formula  symmetry  method  conventional cell volume (hexagonal axes, Z = 3) [Å³]  volume per atom [Å³]
delafossite AgInO2  No. 166  BLYP  192.0  16.00